{"formula": "ZnCuPdTi", "sg": "F-43m, #216", "xc": "r2SCAN", "interband ε2 (3 eV)": 15, "interband ε2 (5 eV)": 7.5}
{"formula": "SnAgCaSr", "sg": "F-43m, #216", "xc": "r2SCAN", "interband ε2 (3 eV)": 9.3, "interband ε2 (5 eV)": 4.8}
{"formula": "AgLa5", "sg": "P4/mmm, #123", "xc": "r2SCAN", "interband ε2 (3 eV)": 8.6, "interband ε2 (5 eV)": 3.4}
{"formula": "Al3RuCo2", "sg": "P4/mmm, #123", "xc": "r2SCAN", "interband ε2 (0.5 eV)": 48, "interband ε2 (0.75 eV)": 33, "interband ε2 (1 eV)": 26, "interband ε2 (1.25 eV)": 21, "interband ε2 (1.5 eV)": 17, "interband ε2 (2 eV)": 15}